{"formula": "orthorhombic PbCu3V2O8Cl2", "sg": "No. 72", "xc": "r²SCAN", "rms vibrational amplitude of lead along a single axis at T = 298 K [Å]": 0.120, "rms vibrational amplitude of copper along a single axis at T = 298 K [Å]": 0.093, "rms vibrational amplitude of vanadium along a single axis at T = 298 K [Å]": 0.073, "rms vibrational amplitude of oxygen along a single axis at T = 298 K [Å]": 0.098, "rms vibrational amplitude of chlorine along a single axis at T = 298 K [Å]": 0.125}
{"formula": "monoclinic Ca2InVO6", "sg": "No. 14", "xc": "r²SCAN", "rms vibrational amplitude of calcium along a single axis at T = 298 K [Å]": 0.088, "rms vibrational amplitude of indium along a single axis at T = 298 K [Å]": 0.063, "rms vibrational amplitude of vanadium along a single axis at T = 298 K [Å]": 0.067, "rms vibrational amplitude of oxygen along a single axis at T = 298 K [Å]": 0.084}
{"formula": "tetragonal Tl5Se2I", "sg": "No. 140", "xc": "r2SCAN+rVV10", "rms vibrational amplitude of thallium along a single axis at T = 298 K [Å]": 0.172, "rms vibrational amplitude of selenium along a single axis at T = 298 K [Å]": 0.156, "rms vibrational amplitude of iodine along a single axis at T = 298 K [Å]": 0.161}
{"formula": "CuZnPdO4", "sg": "Imma", "xc": "r²SCAN", "rms vibrational amplitude of copper along a single axis at T = 298 K [Å]": 0.075, "rms vibrational amplitude of zinc along a single axis at T = 298 K [Å]": 0.078, "rms vibrational amplitude of palladium along a single axis at T = 298 K [Å]": 0.057, "rms vibrational amplitude of oxygen along a single axis at T = 298 K [Å]": 0.076}
{"formula": "Sr(H2PO2)2", "sg": "C2/c", "xc": "r2SCAN+rVV10", "rms vibrational amplitude of strontium along a single axis at T = 298 K [Å]": 0.119, "rms vibrational amplitude of hydrogen along a single axis at T = 298 K [Å]": 0.193, "rms vibrational amplitude of phosphorus along a single axis at T = 298 K [Å]": 0.122, "rms vibrational amplitude of oxygen along a single axis at T = 298 K [Å]": 0.137}
{"formula": "rhombohedral Y3InO6", "sg": "No. 148", "xc": "r²SCAN", "rms vibrational amplitude of yttrium along a single axis at T = 298 K [Å]": 0.064, "rms vibrational amplitude of indium along a single axis at T = 298 K [Å]": 0.064, "rms vibrational amplitude of oxygen along a single axis at T = 298 K [Å]": 0.077}
{"formula": "CrB-type CaSi", "xc": "r²SCAN", "rms vibrational amplitude of calcium along a single axis at T = 298 K [Å]": 0.091, "rms vibrational amplitude of silicon along a single axis at T = 298 K [Å]": 0.088}
{"formula": "B2 ScMg", "sg": "No. 221", "xc": "r²SCAN", "rms vibrational amplitude of scandium along a single axis at T = 298 K [Å]": 0.108, "rms vibrational amplitude of magnesium along a single axis at T = 298 K [Å]": 0.110}
{"formula": "triclinic C3H5N9", "sg": "No. 2", "xc": "r2SCAN+rVV10", "rms vibrational amplitude of carbon along a single axis at T = 298 K [Å]": 0.142, "rms vibrational amplitude of hydrogen along a single axis at T = 298 K [Å]": 0.203, "rms vibrational amplitude of nitrogen along a single axis at T = 298 K [Å]": 0.166}
{"formula": "rhombohedral Li4NCl", "sg": "No. 166", "xc": "r²SCAN", "rms vibrational amplitude of lithium along a single axis at T = 298 K [Å]": 0.129, "rms vibrational amplitude of nitrogen along a single axis at T = 298 K [Å]": 0.090, "rms vibrational amplitude of chlorine along a single axis at T = 298 K [Å]": 0.115}
{"formula": "tetragonal ZnGaAlSe4", "sg": "No. 82", "xc": "r²SCAN", "rms vibrational amplitude of zinc along a single axis at T = 298 K [Å]": 0.112, "rms vibrational amplitude of gallium along a single axis at T = 298 K [Å]": 0.101, "rms vibrational amplitude of aluminum along a single axis at T = 298 K [Å]": 0.097, "rms vibrational amplitude of selenium along a single axis at T = 298 K [Å]": 0.098}
{"formula": "MgSc2O4", "sg": "Fd-3m", "xc": "r²SCAN", "rms vibrational amplitude of magnesium along a single axis at T = 298 K [Å]": 0.071, "rms vibrational amplitude of scandium along a single axis at T = 298 K [Å]": 0.065, "rms vibrational amplitude of oxygen along a single axis at T = 298 K [Å]": 0.069}
{"formula": "monoclinic Sc2O3", "xc": "r²SCAN", "rms vibrational amplitude of scandium along a single axis at T = 298 K [Å]": 0.067, "rms vibrational amplitude of oxygen along a single axis at T = 298 K [Å]": 0.075}
{"formula": "YGe2", "sg": "Cmmm", "xc": "r²SCAN", "rms vibrational amplitude of yttrium along a single axis at T = 298 K [Å]": 0.093, "rms vibrational amplitude of germanium along a single axis at T = 298 K [Å]": 0.108}
{"formula": "KHo(CO3)2", "sg": "C2/c", "xc": "r²SCAN", "rms vibrational amplitude of potassium along a single axis at T = 298 K [Å]": 0.132, "rms vibrational amplitude of holmium along a single axis at T = 298 K [Å]": 0.080, "rms vibrational amplitude of carbon along a single axis at T = 298 K [Å]": 0.096, "rms vibrational amplitude of oxygen along a single axis at T = 298 K [Å]": 0.126}
{"formula": "cubic Ge3P4", "sg": "No. 215", "xc": "r²SCAN", "rms vibrational amplitude of germanium along a single axis at T = 298 K [Å]": 0.085, "rms vibrational amplitude of phosphorus along a single axis at T = 298 K [Å]": 0.090}
{"formula": "triclinic Bi4Ir2O11", "sg": "No. 2", "xc": "r²SCAN", "rms vibrational amplitude of bismuth along a single axis at T = 298 K [Å]": 0.080, "rms vibrational amplitude of iridium along a single axis at T = 298 K [Å]": 0.058, "rms vibrational amplitude of oxygen along a single axis at T = 298 K [Å]": 0.091}